Formula & Space group & Case & Functional & Remark & Result \\
\hline
orthorhombic Sr$_2$Si & Pnma & for T = 300 K & r²SCAN & - & force from third-order IFCs as % of that from second-order IFCs at classical thermal displacements 18; percent 4-phonon contribution to τ⁻¹ of heat-carrying phonons 10; percentage of lattice thermal conductivity from wave-like tunnelling 9 \\
In$_3$NP$_2$ & I$\bar{4}$m2 & S-for-P substitution (S$_{P}$), substituted fraction x = 1/10 & HSE06 & - & ΔE$_{sub}$ -0.39 eV \\
RhCrGeO$_6$ & P4$_2$nm & - & r2SCAN+U & may be too low, without LO-TO splitting & max. phonon frequency 783 1/cm \\
Nb4VN5 & Amm2 & - & vdW-DF-cx & - & density of states N(E) averaged over approximately E$_F$ ± 0.2 eV 0.144 states/eV per atom \\
PuMgPb$_2$O$_8$ & Cmmm & - & r²SCAN & - & formation enthalpy -1.83 eV per atom \\
C$_{18}$H$_{14}$BrNO$_2$ & P$\bar{1}$ & - & r2SCAN+rVV10 & - & electron occupation of the 2p subshell per carbon atom 2.7; DOS-weighted average of E − E$_{VBM}$ over occupied C 2p states -5.46 eV; electron occupation of the 1s subshell per hydrogen atom 0.7; DOS-weighted average of E − E$_{VBM}$ over occupied H 1s states -6.32 eV; electron occupation of the 2p subshell per oxygen atom 4.0; DOS-weighted average of E − E$_{VBM}$ over occupied O 2p states -5.85 eV \\
Bi$_2$O$_6$S & C2/c & - & r²SCAN & - & calculated minimum direct band gap 3.58 eV \\
ZnPdNbTi & P4mm & - & r²SCAN & - & ⟨V$_{Bader}$⟩(Ti) 11.7 Å³; ⟨V$_{Bader}$⟩(Nb) 19.5 Å³; ⟨V$_{Bader}$⟩(Pd) 18.3 Å³; ⟨V$_{Bader}$⟩(Zn) 13.8 Å³ \\